Calculated properties

HSE06 run on Zr2ON2 (space group P1) finished: calculated energy gap = 2.65 eV